DFT results

| Crystal | Symmetry | Functional | Result |
|---|---|---|---|
| In3GaBi | P21/m | r2SCAN+rVV10 | Bi NQCC (absolute value) 151 MHz; highest pure quadrupole resonance frequency of bismuth 23.3 MHz |
| CaMgF4 | C2/c | r²SCAN | Mg NQCC (absolute value) 4.68 MHz; highest pure quadrupole resonance frequency of magnesium 1.30 MHz |